Computed values

## SrCo2O3 (space group Cmmm), strained +1.12% in shear between [001] and [010]
DFT-HSE06 results
remark: doubtful
computed energy band gap: 1.93 eV